Calculated properties

HISS run on Rh2PtCuAl4 in R-3m finished: unit cell volume (hexagonal axes) = 318.4 Å³, number of formula units Z = 3
PBEsol run on LaNi2Ge2 in I4/mmm finished: unit cell volume = 168.8 Å³, number of formula units Z = 2
r2SCAN+rVV10 run on Rb2CaZrO4 in Pbcm finished: unit cell volume = 509.1 Å³, number of atoms in the cell = 32
PBE+D3(BJ) run on GaS in R-3m finished: unit cell volume (hexagonal axes) = 259.1 Å³, number of formula units Z = 6
r²SCAN run on ScFeCo2Sb2 in Pmn21 finished: unit cell volume = 207.1 Å³, number of formula units Z = 2, volume per atom = 17.26 Å³
PET-OMat-S (machine-learned potential) run on SrPdP6 in C2/m finished: unit cell volume = 356.4 Å³, number of formula units Z = 2, volume per atom = 22.28 Å³
r²SCAN run on LaPd2P2 in I4/mmm finished: unit cell volume (Z = 2) = 176.4 Å³, volume per atom = 17.64 Å³
MACE-MPA-0 (machine-learned potential) run on InGaPBi in Pmm2 (remark: doubtful: it relaxed to a cell whose proportions differ from the given one's by over 8%) finished: unit cell volume (4 atoms) = 116.8 Å³, volume per atom = 29.20 Å³
PET-OMAD-S (machine-learned potential) run on Ge2SnTe2S2 in Cm finished: unit cell volume (14 atoms) = 348.1 Å³
r2SCAN+SOC run on MoWAl in Fmm2 finished: unit cell volume (36 atoms) = 557.4 Å³, volume per atom = 15.48 Å³
HSE06 run on Si5Ge3N16 in P-1 finished: unit cell volume = 183.0 Å³, number of atoms in the cell = 24
r2SCAN+rVV10 run on BaLa2ThSe6 in Pmc2_1 finished: unit cell volume = 583.8 Å³, number of atoms in the cell = 20
PBE run on PdNiSn2 in P21/m finished: unit cell volume = 152.9 Å³, number of atoms in the cell = 8
PBEsol run on Sr2MgCd3Sb2Bi2 in Cm finished: unit cell volume = 609.3 Å³, number of formula units Z = 2, volume per atom = 30.46 Å³
r²SCAN run on Ba2CaAl in Imm2 finished: unit cell volume (Z = 2) = 355.7 Å³, volume per atom = 44.46 Å³
r²SCAN run on BaGeTeO6 in P312 finished: unit cell volume (9 atoms) = 132.2 Å³
r²SCAN run on CsRbPdC2 in P3m1 finished: unit cell volume = 140.3 Å³, number of atoms in the cell = 5
r²SCAN run on InAlAs2 in Amm2 (remark: doubtful) finished: unit cell volume (8 atoms) = 166.0 Å³
r²SCAN run on Y2Se3 in Ia-3 finished: unit cell volume (Z = 16) = 2327 Å³, volume per atom = 29.09 Å³
r²SCAN run on Mg3Sc4Hf in P4/mmm finished: unit cell volume (8 atoms) = 187.2 Å³
PBEsol run on Cr2InC in P6_3/mmc finished: unit cell volume = 98.07 Å³, number of formula units Z = 2
MACE-MPA-0 (machine-learned potential) run on NaRhO2 in R-3m finished: unit cell volume (hexagonal axes) = 164.6 Å³, number of atoms in the cell = 12
rVV10 run on Bi2SbGaS6 in R3m finished: unit cell volume (hexagonal axes, 30 atoms) = 736.9 Å³
PET-OMat-S+D3(BJ) (machine-learned potential) run on LuClI2 in P2_1/m finished: unit cell volume (Z = 2) = 266.4 Å³